First-principles data

formula & symmetry & system & functional & result \\
\hline
ferroelectric orthorhombic HfO$_{2}$ & - & nearest-neighbor Ti$_{\mathrm{Hf}}$–Zr$_{\mathrm{Hf}}$ pair & r²SCAN & E(2+/+) - E$_{VBM}$ -0.25 eV; E(+/0) - E$_{VBM}$ -0.10 eV; E(0/−) - E$_{VBM}$ 3.29 eV; E(−/2−) - E$_{VBM}$ 4.33 eV \\
Be1 Hg1 Te2 & I$\bar{4}$2d, No. 122 & point defect I$_{\mathrm{Te}}$ & r2SCAN+rVV10 with HSE06 band edges & E(+/−) - E$_{VBM}$ 1.72 eV; E$_{CBM}$ - E(+/−) 0.19 eV \\